Computed values

Ag2Rh in I4/mmm, No. 139 was studied in PBEsol+SOC, where its net magnetic moment μ equals 0.1 μB per atom.
Cu2PbF6 in C2/m, No. 12 was studied in r2SCAN+U, where its net magnetic moment μ equals 0.0 μB per atom.
InF2 in Fm-3m, No. 225 was studied in r2SCAN+rVV10, where its net magnetic moment μ equals 0.0 μB per atom.
Within optB88-vdW, MnPS3 (manganese phosphorus trisulfide) in C2/m, No. 12 (remark: in its own antiferromagnetic order) is found to have a net magnetic moment μ of 0.0 μB per atom.